Calculated properties

According to r²SCAN+rVV10, Na(110)/N-terminated tungsten carbide-structured TaN(0001) has a W<sub>sep</sub> of 2.25 J/m², a W<sub>ad</sub> (capped at 2γ_metal) of 0.53 J/m², a θ<sub>c</sub> of 0 deg and an interface spacing of 1.65 angstrom. At the r²SCAN+rVV10 level, cubic BAs(110) grown on orthorhombic PbZrO<sub>3</sub>(100) shows a W<sub>sep</sub> of 0.65 J/m², a shortest film–substrate distance of 1.41 angstrom and a potential step due to the interface dipole of 0.43 eV. At the r²SCAN+rVV10 level, cubic Na(100) grown on tetragonal Sn(110), coincidence cell 2 shows a W<sub>sep</sub> of 1.13 J/m², a shortest film–substrate distance of 3.02 angstrom and a work function of Na minus that of Sn of -1.89 eV. At the r²SCAN+rVV10 level, cubic Pt(110) grown on cubic NiAl(110) shows a W<sub>sep</sub> of 4.50 J/m², a shortest film–substrate distance of 2.57 angstrom and a work function of Pt minus that of NiAl of 0.54 eV. At the r²SCAN+rVV10 level, orthorhombic RuAs<sub>2</sub>(101) grown on orthorhombic OsAs<sub>2</sub>(101) shows a W<sub>sep</sub> of 3.43 J/m², a shortest film–substrate distance of 2.47 angstrom and a potential step due to the interface dipole of -0.0728 eV. At the r²SCAN+rVV10 level, tetragonal HfSiO<sub>4</sub>(110) grown on hexagonal BaAgSb(10-10) shows a W<sub>sep</sub> of 0.370 J/m², a shortest film–substrate distance of 2.32 angstrom and a potential step due to the interface dipole of 0.373 eV. According to r²SCAN+rVV10, hexagonal Ru(10-10) grown on tetragonal CuBS<sub>2</sub>(110) (remark: this method failed a lab check: work of separation) has a W<sub>sep</sub> of 2.40 J/m². At the r²SCAN+rVV10 level, P31c Si3N4(10-10) on Cmc21 ZrGeTe4(010) shows a W<sub>sep</sub> of 0.59 J/m², a shortest film–substrate distance of 2.03 angstrom and a potential step due to the interface dipole of 0.69 eV. According to r²SCAN+rVV10, R-3m Sb2Te3(0001) on P3121 BaZnO2(0001) has a W<sub>sep</sub> of 0.73 J/m², a shortest film–substrate distance of 1.94 angstrom and a potential step due to the interface dipole of 0.76 eV. At the r²SCAN+rVV10 level, cubic YP(100) grown on monoclinic NbTe<sub>2</sub>(10-1) shows a W<sub>sep</sub> of 0.327 J/m², a shortest film–substrate distance of 3.16 angstrom and a work function of YP minus that of NbTe<sub>2</sub> of -1.07 eV. At the r²SCAN+rVV10 level, Pnma Sb2S3(100) on P4/nmm PrOBr(001) shows a W<sub>sep</sub> of 0.17 J/m², a shortest film–substrate distance of 3.35 angstrom and a potential step due to the interface dipole of 0.02 eV. According to r²SCAN+rVV10, hexagonal NbN(10-10) grown on cubic CoGa(110), coincidence cell 2 has a W<sub>sep</sub> of 2.16 J/m², a shortest film–substrate distance of 1.95 angstrom and a work function of NbN minus that of CoGa of 0.515 eV. According to r²SCAN+rVV10, Mg(0001)/Si-terminated Mo<sub>3</sub>Si(110) has a W<sub>sep</sub> of 2.00 J/m², a W<sub>ad</sub> (capped at 2γ_metal) of 1.33 J/m², a θ<sub>c</sub> of 0 deg and an interface spacing of 1.81 angstrom. According to r²SCAN+rVV10, hexagonal Co(10-10) grown on orthorhombic Sr<sub>2</sub>Ge(001) (remark: this method failed a lab check: work of separation) has a W<sub>sep</sub> of 2.01 J/m². At the r²SCAN+rVV10 level, cubic Ba<sub>3</sub>SnO(111) grown on monoclinic BaO<sub>2</sub>H<sub>2</sub>(001) (remark: this method failed a lab check: work of separation) shows a W<sub>sep</sub> of 1.04 J/m². According to r²SCAN+rVV10, cubic RuAl(100) grown on hexagonal MoN(10-11) has a W<sub>sep</sub> of 4.72 J/m², a shortest film–substrate distance of 1.95 angstrom and a work function of RuAl minus that of MoN of 0.702 eV. At the r²SCAN+rVV10 level, I4/mmm Ba2PbO4(001) on Pm-3m SrZrO3(100) shows a W<sub>sep</sub> of 2.58 J/m², a shortest film–substrate distance of 2.11 angstrom and a potential step due to the interface dipole of -1.12 eV. According to r²SCAN+rVV10, F-43m AlAs(110) on F-43m ZnSe(110) has a W<sub>sep</sub> of 1.53 J/m², a shortest film–substrate distance of 2.40 angstrom and a potential step due to the interface dipole of 0.109 eV. According to r²SCAN+rVV10, tetragonal HfO<sub>2</sub>(001) grown on tetragonal AlGaAs<sub>2</sub>(001) [zincblende (100)] has a W<sub>sep</sub> of 0.52 J/m², a shortest film–substrate distance of 1.96 angstrom and a potential step due to the interface dipole of -0.52 eV. According to r²SCAN+rVV10, tetragonal Sm<sub>2</sub>O<sub>2</sub>Te(102) grown on cubic SrTiO<sub>3</sub>(100) has a W<sub>sep</sub> of 1.77 J/m², a shortest film–substrate distance of 1.88 angstrom and a potential step due to the interface dipole of -0.65 eV. According to r²SCAN+rVV10, Ru(0001)/C54-structured TiSi<sub>2</sub>(010) (remark: this method failed its lab check) has a W<sub>sep</sub> of 4.68 J/m², a W<sub>ad</sub> (capped at 2γ_metal) of 4.68 J/m² and a θ<sub>c</sub> of 64 deg. At the r²SCAN+rVV10 level, P63/mmc Pr(0001) on Fm-3m CeO2(111) (remark: this method failed a lab check: work of separation) shows a W<sub>sep</sub> of 2.76 J/m². At the r²SCAN+rVV10 level, hexagonal Ti<sub>3</sub>Al(0001) grown on cubic BAs(111)B, coincidence cell 2 (remark: this method failed a lab check: work of separation) shows a W<sub>sep</sub> of 3.51 J/m². At the r²SCAN+rVV10 level, hexagonal Pt<sub>2</sub>Si<sub>3</sub>(0001) grown on cubic Cu<sub>3</sub>Au(111) shows a W<sub>sep</sub> of 2.57 J/m², a shortest film–substrate distance of 2.29 angstrom and a work function of Pt<sub>2</sub>Si<sub>3</sub> minus that of Cu<sub>3</sub>Au of -0.30 eV.